r2SCAN+rVV10 gives SiC2N6H12F6 (space group C2/m) a phonon free energy at 50 K of 202 meV per atom, a phonon free energy at 100 K of 201 meV per atom, a phonon free energy at 200 K of 194 meV per atom, a phonon free energy at 298 K of 184 meV per atom, a phonon free energy at 600 K of 128 meV per atom and a phonon free energy at 1000 K of 16 meV per atom.
r2SCAN shifted to the HSE06 gap predicts that HgWO4 (space group C2/c) has a b-axis refractive index at 589 nm of 2.14, a refractive index along the c axis at 589 nm of 2.15 and a RI (589 nm, ⊥ bc plane) of 2.41.